First-principles data

## InNbO3 (Pm-3m)
r²SCAN results
conventional cell volume: 65.95 Å³
number of atoms in the cell: 5
volume per atom: 13.19 Å³

## monoclinic Br$_4$Li$_2$Sr (C2/m)
r²SCAN results
unit cell volume: 407.1 Å³
number of formula units Z: 2
volume per atom: 29.08 Å³

## tetragonal FePd$_2$Pt (P4/mmm)
r²SCAN results
volume of the conventional unit cell (4 atoms): 57.92 Å³

## monoclinic Al$_2$GeO$_8$Sc$_2$ (C2/m)
GGA-PBEsol results
unit-cell volume (Z = 2): 272.9 Å³

## orthorhombic FKN$_2$O$_5$ (Amm2)
r²SCAN results
volume of the conventional unit cell (18 atoms): 276.1 Å³

## orthorhombic C$_3$GeSnV$_3$ (Amm2)
HSE results
unit cell volume (16 atoms): 231.4 Å³
volume per atom: 14.46 Å³

## rhombohedral Cr$_2$MnO$_6$Sn (R3)
HSE results
volume of the conventional unit cell (hexagonal axes): 318.9 Å³
number of formula units Z: 3
volume per atom: 10.63 Å³

## NbAs2 (C2/m)
GGA-PBE results
unit cell volume (Z = 4): 220.2 Å³

## ScInO3 (P-3m1)
GGA-PBE results
unit cell volume (20 atoms): 242.8 Å³
volume per atom: 12.14 Å³

## tetragonal Co$_2$Sb$_2$Zr (I4/mmm)
GGA-PBEsol results
cell volume V (10 atoms): 174.6 Å³

## cubic CsRbTe (F-43m)
GGA-PBE results
volume of the conventional unit cell (Z = 4): 685.8 Å³

## orthorhombic DyGePd (Imm2)
r²SCAN results
cell volume V: 694.4 Å³
number of formula units Z: 12